Calculated properties

DFT-HSE06 run on Sc4NS [C2/m] finished: maximum absolute site-projected moment within Sc spheres = 0.12 μB
DFT-PBEsol run on Ru2Nb [I4/mmm] finished: lowest q = 0 optical phonon frequency ν_opt (minus sign if imaginary) = 74.56 cm-1
DFT-r2SCAN run on Sc2RuPdGa4 [Amm2] finished: size of the Pd NMR quadrupolar coupling CQ = 115 MHz, frequency of the uppermost Pd NQR line = 34.3 MHz
r2SCAN+rVV10 run on hexagonal InN(11-20)/tetragonal BaTiO3(110) interface finished: work of separation W_sep = 1.35 J m-2, closest approach of atoms across the junction = 2.05 Å, interface dipole barrier = 0.58 eV
r2SCAN+U shifted to the HSE06 gap run on TiScFe2O6 [R3] finished: theoretical absorption onset energy minus bandgap = 1.02 eV, direct absorption edge (α = 10 μm⁻¹) = 3.00 eV, absorption coefficient at 589 nm from direct transitions = 0.00 per μm, ideal solar cell efficiency for a 0.5 μm thick absorber with direct absorption only = 6.1 %
r2SCAN+rVV10 run on UIn2Br4F2 [C2/m] finished: principal EFG component Vzz at the In site = 1.73 ×10²¹ V/m², ηQ(In) = 0.88, size of the In NMR quadrupolar coupling CQ = 32.3 MHz, frequency of the uppermost In NQR line = 5.03 MHz, principal EFG component Vzz at the Br site = -10.5 ×10²¹ V/m², ηQ(Br) = 0.39
DFT-r2SCAN run on caesium aluminate [Fd-3m] finished: high-frequency dielectric constant ε∞ = 3.08, ε_ion = 8.18, index of refraction (n) = 1.75, optical anisotropy Δn = 0.000, sub-bandgap reflectance = 0.075, electronic polarizability = 6.55 Å³ per formula unit
DFT-r2SCAN run on AlAuAgMg [F-43m] finished: reflectance at 450 nm = 77 %, reflectance at 550 nm = 66 %, reflectance at 633 nm = 61 %, reflectance at 650 nm = 59 %